First-principles data

With r²SCAN, we obtain for CaPtCd (space group Pnma) a density of states at the Fermi energy including spin-orbit interaction of 0.35 per eV per atom. Calculations on rhombohedral KLaO₂ (space group R3̄m) (at 300 K) with r²SCAN yield a frequency at 50% cumulative lattice thermal conductivity for 100 nm grains of 88 cm-1 and a frequency at 90% cumulative lattice thermal conductivity for 100 nm grains of 239 cm-1.